DFT results

NbWSi4 (P4/mmm); r²SCAN; unit cell volume: 83.88 Å³; number of formula units Z: 1
OsPt4 (I4/m); mBEEF; unit cell volume (10 atoms): 143.2 Å³